Calculated properties

Formula, Symmetry, Functional, Remark, Result
MnSrP, "P4/nmm, no. 129", r2SCAN+rVV10, -, net magnetisation 0.00 μB per formula unit
Co3Si2Ge, "P-3m1, no. 164", HSE12, another spin order may be lower, magnetic moment 2.85 μB/formula unit
Ga2CuRh, "Fm-3m, no. 225", r2SCAN, -, magnetic moment 0.00 μB per formula unit
Rb2Mn6O7, P42/mnm, PBE+U, -, magnetic moment per formula unit 0.00 μB
Ta2Fe5GaB2, P4/mbm, r2SCAN, -, net magnetic moment 1.23 μB/formula unit
CrSi, P213, vdW-DF2, -, net magnetic moment 0.51 μB/formula unit
FeMnF6, "R-3, no. 148", r2SCAN, not the ground state, magnetic moment 9.00 μB/formula unit
Tl6HgCs6Ge6, "R-3, no. 148", PBEsol, -, total magnetic moment 0.00 μB per formula unit